Formula & Space group & System & Theory & Remark & Result & measured \\
\hline
MnNa$_2$O$_7$P$_2$ & P$\bar{1}$, triclinic & substitutional Cd on the Na site (5-fold site), 1 in 8 & r²SCAN+rVV10 & doubtful: it includes the strain energy of another functional's geometry & substitution energy E$_{sub}$ 3.7 eV & - \\
skutterudite Ge$_3$Rh$_2$S$_3$ & - & - & r²SCAN & - & distance to the convex hull 0.0 meV per atom; cohesive energy of the solid 4.54 eV per atom; volumetric mass density 6.00 g/cm³ & RhGe1.5S1.5 (alloy, skutterudite-type, ordered anions, R-3): density = 6.09 g/cm³ (298 K, X-ray density) \\
Ruddlesden–Popper O$_7$Sr$_3$V$_2$ & I4/mmm, tetragonal & - & r²SCAN+DMFT at 600 K & - & magnetic-ion contribution to the states at the poorer edge of the DMFT gap (0 if there is no gap or a wide band sets it) 0.00 % & - \\
MoNi$_4$Pt$_5$ & P4/mmm, tetragonal & - & r²SCAN & - & shortest Ni–Pt distance 2.61 Å; first-neighbor distance r(Mo–Mo) 2.72 Å & - \\
NiPPt & Pmn2$_1$, orthorhombic & - & r²SCAN & - & average QTAIM charge of Ni 0.26 e; average QTAIM charge of Pt -0.19 e; average QTAIM charge of P -0.07 e & - \\
LaMgNi$_2$P$_2$ & P$\bar{3}$m1, trigonal & - & PET-OMat-S (machine-learned potential) & - & VRH shear modulus G 57.23 GPa; polycrystalline Young's modulus (Hill) 146.2 GPa; elastic stiffness coefficient c$_{11}$ 227.1 GPa; elastic stiffness coefficient c$_{12}$ 69.94 GPa; elastic stiffness coefficient c$_{13}$ 80.52 GPa; elastic stiffness coefficient c$_{33}$ 116.2 GPa & - \\
ordered AgGa$_{0.5}$Al$_{0.5}$O$_2$ & I$\bar{4}$, tetragonal & - & r²SCAN & - & C$_{16}$ -0.9 GPa & - \\
FeMoTe$_2$ & P3m1, trigonal & - & r²SCAN+rVV10 & - & exfoliation energy per unit area 24.0 meV/Å²; energy cost per atom of exfoliating a layer 80 meV per atom; work function difference ΔΦ between the two faces of the monolayer 0.10 eV & - \\
Ba3MgSi2O8 & P-3 & electrons & HSE06 with spin–orbit coupling & - & maximum PF/τ at 300 K 12 ×10¹⁰ W/(m K² s); maximum PF/τ at 600 K 30 ×10¹⁰ W/(m K² s); maximum PF/τ at 900 K 39 ×10¹⁰ W/(m K² s) & - \\
Al$_6$CuRu$_2$ & C2/m, monoclinic & C2/m order & OFR2 & - & DOS within ~0.4 eV of E$_F$ 0.470 states/eV per atom & - \\
BeCd$_2$O$_3$ & Cmc2$_1$, orthorhombic & (110) face, 15.0 Å film & r²SCAN & - & VBM depth below vacuum 5.5 eV & - \\
CaCdCs$_2$Sb$_2$ & P$\bar{4}$m2, tetragonal & - & r²SCAN & - & minimum optical phonon frequency ω$_{min}$ at the Γ point (imaginary modes negative) 47.42 1/cm; directionally averaged lattice thermal conductivity κ$_L$ at 300 K 1.052 W m⁻¹ K⁻¹; κ$_{lat}$ ⊥ c at 300 K 1.292 W m⁻¹ K⁻¹; c-axis lattice thermal conductivity at 300 K 0.573 W m⁻¹ K⁻¹; κ$_l$,avg (300 K, no isotope scattering) 1.057 W m⁻¹ K⁻¹ & - \\
CMgTiZr$_2$ & P4/mmm, tetragonal & on the lattice of MgScZr2C & MS-B86bl & - & DOS within ~0.2 eV of E$_F$ 0.582 states/eV per atom & - \\
Nd3ScBi5 & P63/mcm & (10-10) surface & r²SCAN+rVV10 & - & work function 3.9 eV & - \\
BaMg$_4$Si$_2$ & Cmmm, orthorhombic & - & r²SCAN & - & 5p-projected electron count per Ba site in the occupied bands 6.0; normalized first moment of the occupied Ba 5p projected density of states about E$_F$ -13.52 eV; 3p-projected electron count per Si site in the occupied bands 4.0; normalized first moment of the occupied Si 3p projected density of states about E$_F$ -2.31 eV & - \\
AuNiPb$_2$ & P$\bar{3}$m1, trigonal & -3.6% biaxial strain in the (10-10) plane, other dimensions held & r²SCAN & - & minimum optical phonon frequency ω$_{min}$ at the Γ point (imaginary modes negative) 86.61 1/cm & - \\
SSe$_2$Sr$_3$ & Immm, orthorhombic & - & revM06 & - & computed VBM–CBM gap 4.6 eV & - \\
In$_5$Sn$_4$Sr$_2$ & C2/m, monoclinic & - & r²SCAN & - & spectral extent of optical hyperbolicity 0.00 eV; mean imaginary part of the interband dielectric function from 800 to 2500 nm 56 & - \\
Ni$_2$PdSc$_3$ & P4/mmm, tetragonal & (110) face, 6.7 Å film & WC & - & work function 3.1 eV & - \\
Hf3Ta2WN6 & P3m1 & +1.5% uniaxial strain along [11-20] & r²SCAN & - & average volume per atom 11 A^3/atom & - \\
FGd$_4$Na$_5$O$_{16}$Si$_4$ & I$\bar{4}$, tetragonal & at 300 K & r²SCAN & - & intragrain lattice thermal conductivity along a for a grain size of 100 nm 1.1 W m⁻¹ K⁻¹; b-axis κ$_{ph}$ within one 100 nm crystallite 1.1 W m⁻¹ K⁻¹; κ$_L$ along c in a single 100 nm grain 1.5 W m⁻¹ K⁻¹ & - \\
Co$_3$PdZr$_8$ & C222, orthorhombic & - & r²SCAN & - & 4d-projected local density of states at the Fermi level per eV per zirconium atom 1.01; 3d-projected local density of states at the Fermi level per eV per cobalt atom 0.70; 4d-projected local density of states at the Fermi level per eV per palladium atom 0.17 & - \\
Cl$_6$Na$_2$Ru & P2$_1$/c, monoclinic & - & r²SCAN & - & Néel temperature 3.7 K; T$_{MF}$ 9.5 K; T$_{CW}$ 3.1 K; magnon bandwidth 5.4 meV; maximum magnon velocity v$_{max}$ 1.1 km s⁻¹ & - \\
amorphous Si$_{0.93}$Al$_{0.07}$O$_x$N$_y$ (N/(N+O) = 0.06) & - & - & HSE & a learned potential made the glass & computed energy gap including band tails 5.649 eV & - \\
Hf$_2$SeZr & Cmcm, orthorhombic & - & r²SCAN & - & worst-axis resistivity scaling figure of merit ρ$_0$ × λ 30.7 ×10⁻¹⁶ Ω m² & - \\
oP$_{10}$-CrB$_4$ (100)/orthorhombic BiInO$_3$ (100) stack & - & - & r²SCAN+rVV10 & this method failed a lab check: work of separation & interface separation energy 2.93 J/m2 & - \\
Bi$_2$Pd$_4$Sr$_3$ & C2/m, monoclinic & - & r²SCAN+rVV10 & - & reflectivity at 450 nm 41 %; reflectivity at 550 nm 48 %; reflectivity at 633 nm 52 %; reflectivity at 650 nm 52 % & - \\
hawleyite (CdS) & - & - & PBEsol+D3(BJ) & - & birefringence Δn (n$_e$ − n$_o$) 0.000 & CdS (P63mc): size of the birefringence = 0.017 (single crystal, at 1400 nm) \\
BaGe$_2$P$_2$ & P4$_2$mc, tetragonal & neutral Ba-site vacancy, site 2a at 0 0 0, Ba-rich & r²SCAN & - & ΔE$_f$ 4.2 eV & - \\
ordered Mg$_{0.5}$Zn$_{0.5}$Cu$_2$Ga & P4/mmm, tetragonal & - & r²SCAN & - & absorption cross section per particle volume (C$_{abs}$/V) for a small sphere immersed in water, 400 to 700 nm 11 μm²/μm³; absorption cross section per particle volume (C$_{abs}$/V) for a small sphere immersed in water, 700 to 1350 nm 6.3 μm²/μm³ & - \\
FeRu$_3$V$_4$ & Pmmm, orthorhombic & - & r²SCAN & - & ε″ (interband, 3 eV) 32; ε″ (interband, 5 eV) 12 & - \\
ordered MgNi$_5$As$_{1.5}$P$_{0.5}$ & C2, monoclinic & +3% biaxial strain in the (010) plane & GGA-PBEsol & - & average volume per atom 13 A^3/atom & - \\